Calculated properties

MoSeS [P3m1] by r2SCAN+rVV10 => energy above competing phases 11 meV/atom